Simulation summary

Compound; Space group; Case; Theory; Remark; Result
tetragonal Nb2VO6(110) surface; P42/mnm; terminated by 3 O, with Nb4V2O6 beneath; r2SCAN; -; surface energy 0.88 J/m2
trigonal Ba3AlSn2O9; P-3m1; -; r2SCAN; -; magnetic moment 0.07 μB/atom
orthorhombic ordered Cd0.25Mg0.5Zn0.25Se0.25Te0.75; Amm2; -; LDA; -; theoretical band gap 0.54 eV
Ba6BiS2I3; C2/m; -; r2SCAN+rVV10; -; "plasma frequency 2.74 eV; rms Fermi velocity 5.50 ×10⁵ m/s; resistivity times mean free path 37.0 ×10⁻¹⁶ Ω m²; lowest plasma frequency 2.48 eV; highest plasma frequency 2.87 eV; resistivity times mean free path along best axis 34.2 ×10⁻¹⁶ Ω m²"
monoclinic Sr2GeF8; C2/m; -; r2SCAN; -; "mean Bader basin volume (Sr) 16.5 Å³; mean Bader basin volume (Ge) 5.4 Å³; mean Bader basin volume (F) 15.4 Å³"
Mo2Ru2CoIrSi6; Fmm2; +3.6% shear strain between [010] and [001]; r2SCAN; without LO-TO splitting; highest zone-center phonon 383 cm-1
trigonal Sn3S4Te2; P-3m1; -; r2SCAN+rVV10; -; "density 5.235 g/cm³; mean distance to the nearest neighbour 2.678 Å; lattice constant a 3.796 Å; lattice constant c 18.80 Å; mean distance from the Sn site to its first shell of neighbours 2.616 Å"
trigonal TlCr2Br6; P-31m; -; HSE06; -; theoretical least direct gap 0.20 eV
tetragonal EuMn4Al8; I4/mmm; -; r2SCAN+U; -; "mean spins with what they induce (Eu) 7.17 μB; mean spins with what they induce (Mn) 2.89 μB"
TlZnPO4; P21; -; r2SCAN; -; "refractive indices for light polarised (along b) 1.810; refractive indices for light polarised (at θ = 72° from z and φ = 180° from x) 1.810; refractive indices for light polarised (at θ = 18° from z and φ = 0° from x) 1.811"
orthorhombic ordered CdSe0.25S0.75; Pmn21; holmium substituting for cadmium, site 2a at 0 0.16 0; HSE06; 4f levels left out; "transition level above valence band (+1/0) 2.02 eV; transition level below conduction band (+1/0) 0.03 eV"
m-HfO2; -; nitrogen substituting for oxygen complexed with strontium substituting for hafnium; HSE06; "the host may rearrange around N_O–Sr_Hf(+4); N_O–Sr_Hf(+4) may not be converged; the host may rearrange around Sr_Hf(0)"; binding energy (positive if they attract) (N_O(+4) + Sr_Hf(0) → N_O–Sr_Hf(+4)) 1.89 eV
monoclinic Ag7SeS3; Cm; -; r2SCAN; -; "nearest neighbours (Ag–S) 2.49 Å; nearest neighbours (Ag–Se) 2.60 Å"
SrMoO4; P21/c; N on O's site, site 4e at 0.34 0.6 0.01, in the growth that favours it most; r2SCAN with HSE06 band edges; further charges may be stable; formation energy with Fermi level in mid gap 2.46 eV
monoclinic Bi7Ir3O18; Cm; -; r2SCAN; -; theoretical band gap 0.00 eV
Au2Al2Sn; I4/mmm; -; r2SCAN; -; "field gradient Vzz (Al) 0.26 ×10²¹ V/m²; field gradient's asymmetry (Al) 0.00; quadrupole coupling size (Al) 0.929 MHz; highest NQR line (Al) 0.279 MHz"
triclinic C16H17ClO4; P-1; -; r2SCAN+rVV10; -; "mean Bader charge (C) 0.24 e; mean Bader charge (H) 0.06 e; mean Bader charge (O) -1.16 e; mean Bader charge (Cl) -0.26 e"
orthorhombic BaRhGa3; Imma; -; r2SCAN; -; "nearest neighbours (Rh–Ga) 2.46 Å; nearest neighbours (Ba–Ga) 3.40 Å"
ZnGeN2; Pmc21; temperature: 300; Boltzmann equation in PET-MAD, on a structure that the potential relaxed and DFT didn't; -; "share of the lattice thermal conductivity that is tunnelling between modes at 300 K by the Boltzmann equation in a learned potential 0.16 %; share of the heat-carrying phonons' scattering that is by four-phonon collisions at 300 K by the Boltzmann equation in a learned potential 3.7 %; free path beyond which half of the heat is carried at 300 K by the Boltzmann equation in a learned potential 447.2 nm; lattice thermal conductivity along a at 300 K by the Boltzmann equation in a learned potential 83.32 W/(m K); lattice thermal conductivity along b at 300 K by the Boltzmann equation in a learned potential 66.94 W/(m K); lattice thermal conductivity along c at 300 K by the Boltzmann equation in a learned potential 76.30 W/(m K)"
Sr3V2O8(0001) with a CaMg2N2(0001) overlayer; -; -; r2SCAN+rVV10 with HSE06 band edges; -; "valence offset (film less substrate) 3.45 eV; conduction offset (film less substrate) 1.52 eV"
hexagonal Ti4InBiN2; P-6m2; -; r2SCAN; metallic, and in good metals electrons carry most of the heat; "bulk over shear modulus 1.92; longitudinal sound speed 5.54 km/s; transverse sound speed 3.07 km/s; mean sound speed 3.42 km/s; Debye temperature 413 K; minimum lattice thermal conductivity 1.1 W/(m K)"
tetragonal Fr3PdH5; P4/mbm; -; r2SCAN; -; "elastic constant (C11) 19.7 GPa; elastic constant (C12) 9.3 GPa; elastic constant (C13) 8.7 GPa; elastic constant (C33) 27.4 GPa; elastic constant (C44) 2.0 GPa; elastic constant (C66) 10.3 GPa"
trigonal K2IrCuH6; P-3m1; -; r2SCAN; -; "electrons per atom (filled shells, H 1s) 1.3; band centre from the valence band top (filled shells, H 1s) -4.19 eV"
monoclinic Sr2NiBr6; P21/c; -; r2SCAN+U+rVV10; -; mean spins with what they induce (Ni) 2 μB